First-principles data

CsF$_{6}$H$_{3}$Pb (R-3) / r²SCAN / E_above_hull 56 meV atom⁻¹ / cohesive energy (E$_{coh}$) 3.59 eV per atom / calculated density 4.45 g/cm3 / formation enthalpy with spin-orbit coupling -2.124 eV per atom
NaCuOsO5 (C2/c) / r²SCAN+U / E_above_hull 104 meV atom⁻¹ / calculated density 5.85 g/cm3 / formation enthalpy with spin-orbit coupling -1.186 eV per atom
Br$_{6}$CdMgTl$_{2}$ (R-3) / r²SCAN+rVV10 / E_above_hull 53 meV atom⁻¹ / cohesive energy (E$_{coh}$) 2.85 eV per atom / calculated density 5.71 g/cm3 / formation enthalpy with spin-orbit coupling -1.135 eV per atom
Ba$_{7}$Nb$_{3}$O$_{15}$ (P1) / r²SCAN / E_above_hull 24 meV atom⁻¹ / cohesive energy (E$_{coh}$) 6.09 eV per atom / calculated density 5.89 g/cm3
Gd3SbO7 (Cmcm) / r²SCAN / E_above_hull 0.0 meV atom⁻¹ / cohesive energy (E$_{coh}$) 6.29 eV per atom / calculated density 7.77 g/cm3 / formation enthalpy with spin-orbit coupling -3.153 eV per atom
LiCaInN2 (P21/c) / r²SCAN / E_above_hull 1 meV atom⁻¹ / cohesive energy (E$_{coh}$) 3.74 eV per atom / calculated density 4.68 g/cm3
C$_{2}$H$_{6}$N$_{8}$O$_{4}$ (P-1) / r²SCAN+rVV10 / E_above_hull 570 meV atom⁻¹ / cohesive energy (E$_{coh}$) 4.03 eV per atom / calculated density 1.75 g/cm3
Ag$_{2}$BaCaP$_{2}$ (P-3m1) / r²SCAN / E_above_hull 11 meV atom⁻¹ / cohesive energy (E$_{coh}$) 3.64 eV per atom / calculated density 5.40 g/cm3
Cr$_{2}$O$_{4}$Zn (P1) / r²SCAN+U / E_above_hull 54 meV atom⁻¹ / calculated density 5.34 g/cm3; vs experiment: Cr2O4Zn (Fd-3m): density = 5.29 g/cm³ (298 K)
C$_{10}$H$_{14}$O (Cmc2$_{1}$) / r²SCAN+rVV10 / E_above_hull 91 meV atom⁻¹ / cohesive energy (E$_{coh}$) 4.70 eV per atom / calculated density 1.36 g/cm3
FeO$_{6}$PaSr$_{2}$ (Fm-3m) / r²SCAN+U / E_above_hull 81 meV atom⁻¹ / calculated density 6.47 g/cm3 / formation enthalpy with spin-orbit coupling -3.119 eV per atom
Cs4Ca3InCl12 (Im-3m) / r²SCAN+rVV10 / E_above_hull 47 meV atom⁻¹ / cohesive energy (E$_{coh}$) 3.83 eV per atom / calculated density 3.18 g/cm3
CuPbSSe$_{2}$Y (Cmcm) / r²SCAN / E_above_hull 12 meV atom⁻¹ / cohesive energy (E$_{coh}$) 4.37 eV per atom / calculated density 6.58 g/cm3 / formation enthalpy with spin-orbit coupling -1.186 eV per atom
Li3FeO2F2 (P2/c) / r²SCAN+U / E_above_hull 83 meV atom⁻¹ / calculated density 3.47 g/cm3
B$_{2}$Cs$_{2}$O$_{6}$Th (R-3m) / r²SCAN / E_above_hull 25 meV atom⁻¹ / cohesive energy (E$_{coh}$) 6.22 eV per atom / calculated density 5.35 g/cm3 / formation enthalpy with spin-orbit coupling -2.887 eV per atom
Ge$_{7}$H$_{8}$N$_{2}$O$_{15}$ (C2/c) / r²SCAN / E_above_hull 2 meV atom⁻¹ / cohesive energy (E$_{coh}$) 4.44 eV per atom / calculated density 3.70 g/cm3